{"compound": "YTh2SiN5", "space_group": "P4/ncc", "method": "G₀W₀@r2SCAN", "calculated excess of the least direct gap over the band gap by G0W0, before the exciton [eV]": 0.02}
{"compound": "LiBaH3", "space_group": "Pm-3m", "method": "G₀W₀@r2SCAN", "calculated excess of the least direct gap over the band gap by G0W0, before the exciton [eV]": 0.38}
{"compound": "ScAlCO", "space_group": "R-3m", "method": "G₀W₀@r2SCAN", "calculated excess of the least direct gap over the band gap by G0W0, before the exciton [eV]": 1.32}
{"compound": "Ba2AgF7", "space_group": "C2/m", "method": "G₀W₀@r2SCAN", "calculated excess of the least direct gap over the band gap by G0W0, before the exciton [eV]": 0.01}
{"compound": "inverse perovskite LiSrH3", "method": "G₀W₀@r2SCAN", "calculated excess of the least direct gap over the band gap by G0W0, before the exciton [eV]": 1.20}
{"compound": "Li3NbO4", "space_group": "Pmn21", "method": "G₀W₀@r2SCAN", "calculated excess of the least direct gap over the band gap by G0W0, before the exciton [eV]": 0.22}
{"compound": "Cs2NbO2N", "space_group": "Pnma", "method": "G₀W₀@r2SCAN", "calculated excess of the least direct gap over the band gap by G0W0, before the exciton [eV]": 0.00}
{"compound": "KAlMo2O8", "space_group": "R-3", "method": "G₀W₀@r2SCAN", "calculated excess of the least direct gap over the band gap by G0W0, before the exciton [eV]": 0.00}
{"compound": "KHSO4", "space_group": "P2_12_12_1", "method": "G₀W₀@r2SCAN", "calculated excess of the least direct gap over the band gap by G0W0, before the exciton [eV]": 0.05}
{"compound": "MgSiF6", "space_group": "Fm-3m", "method": "G₀W₀@r2SCAN", "calculated excess of the least direct gap over the band gap by G0W0, before the exciton [eV]": 0.00}
{"compound": "Rb2Sn2O3", "space_group": "R-3m", "method": "G₀W₀@r2SCAN", "calculated excess of the least direct gap over the band gap by G0W0, before the exciton [eV]": 0.00}
{"compound": "CaSnGeO5", "space_group": "C2/c", "method": "G₀W₀@r2SCAN", "calculated excess of the least direct gap over the band gap by G0W0, before the exciton [eV]": 0.00}
{"compound": "Li2Ti6O13", "space_group": "C2/m", "method": "G₀W₀@r2SCAN", "calculated excess of the least direct gap over the band gap by G0W0, before the exciton [eV]": 0.00}